crystal	symmetry	theory	remark	result
hexagonal CrVN2	No. 194	DFT-r2SCAN	-	net moment 0.00 μB/formula unit
Bi3OTe3	P63/m	r2SCAN+rVV10	-	M_tot 0.00 μB per formula unit
orthorhombic KCuS	No. 62	DFT-PBE	-	M_tot 0.00 μB per formula unit
tetragonal MnAu	No. 123	DFT-PBEsol	-	magnetic moment 0.00 μB/formula unit
Fr2MoOCl5	I4mm	HLE17	other calculations of this phase find no net moment	net moment 1.00 μB/formula unit
inverse spinel magnesium ferrite	No. 74	rVV10	-	total spin moment 0.15 μB per formula unit
rhombohedral LiHoSe2	No. 166	PW91	other calculations of this phase find no net moment	M_tot 4.00 μB per formula unit
cubic Sr3AlO	No. 221	DFT-r2SCAN	-	magnetic moment 0.00 μB/formula unit
hexagonal Ti2Co3Ge	No. 194	DFT-r2SCAN	-	M_tot per f.u. 0.55 Bohr magnetons
K2Na3TlO4	P21/m	DFT-r2SCAN	-	magnetic moment 0.00 μB per formula unit
Sr3Ga2	C2/c	r2SCAN+rVV10	-	total magnetic moment 0.00 μB per formula unit
orthorhombic MgB2C2	No. 64	DFT-r2SCAN	-	total spin moment per formula unit 0.00 μB
hexagonal manganese diboride	No. 191	DFT-r2SCAN	not the ground state	total magnetic moment 2.92 μB per formula unit
orthorhombic CsRbMgCd2Te4	No. 19	r2SCAN+rVV10	-	total magnetic moment per formula unit 0.00 μB
trigonal KSbTeO6	No. 149	r2SCAN+rVV10	-	magnetic moment 0.00 μB per formula unit
L10-ordered FeAu	-	r2SCAN+SOC	-	net moment 3.10 μB/formula unit
monoclinic RbAg3Te2	No. 12	r2SCAN+rVV10	-	magnetic moment per formula unit 0.00 μB
monoclinic Mg2CrTaN4	No. 10	TASK	-	magnetic moment 0.00 μB/formula unit
trigonal Rb3Y(AsO4)2	No. 164	DFT-r2SCAN	-	total magnetic moment 0.00 μB per formula unit
cubic CaCeHg2	No. 225	DFT-r2SCAN	-	M_tot per f.u. 0.00 Bohr magnetons
Ba3CoRu2O9	Cmcm	r2SCAN+U	-	total magnetic moment 0.00 μB/formula unit
tetragonal ThMn2CuGe	No. 107	DFT-r2SCAN	-	M_tot per f.u. 0.00 Bohr magnetons
tetragonal Tc5BeSi2	No. 140	DFT-r2SCAN	-	net moment per formula unit 0.00 μB
LiZrIn2	P4/mmm	DFT-r2SCAN	-	total spin moment per formula unit 0.00 μB